Computed values

We ran r²SCAN on SrMgAg2Au4 [R-3m] and found that its number of 4d electrons per silver atom in filled states is 9.9, its occupied Ag 4d band center relative to the Fermi level is -4.66 eV, its number of 5d electrons per gold atom in filled states is 9.8 and its occupied Au 5d band center relative to the Fermi level is -4.47 eV. We ran r²SCAN on Ni3Pt2Cu2 [C2/m] and found that its number of 3d electrons per nickel atom in filled states is 8.8, its occupied Ni 3d band center relative to the Fermi level is -1.88 eV, its number of 5d electrons per platinum atom in filled states is 9.1, its occupied Pt 5d band center relative to the Fermi level is -3.72 eV, its number of 3d electrons per copper atom in filled states is 9.7 and its occupied Cu 3d band center relative to the Fermi level is -2.78 eV. When K2TlCuBr4 [Cmcm] is calculated with r²SCAN+rVV10, the number of 3p electrons per potassium atom in filled states is 6.0, the barycentre of the filled part of the K 3p band referenced to the valence band edge E_v is -13.17 eV, the number of 6s electrons per thallium atom in filled states is 2.0, the barycentre of the filled part of the Tl 6s band referenced to the valence band edge E_v is -4.74 eV, the number of 6p electrons per thallium atom in filled states is 0.8 and the number of 3d electrons per copper atom in filled states is 9.9. We ran r²SCAN+rVV10 on CsRbCa2P2 [P4mm] and found that its number of 5p electrons per cesium atom in filled states is 6.0, its barycentre of the filled part of the Cs 5p band referenced to the valence band edge E_v is -9.17 eV, its number of 4p electrons per rubidium atom in filled states is 6.0, its barycentre of the filled part of the Rb 4p band referenced to the valence band edge E_v is -11.94 eV, its number of 3p electrons per phosphorus atom in filled states is 4.9 and its barycentre of the filled part of the P 3p band referenced to the valence band edge E_v is -0.62 eV.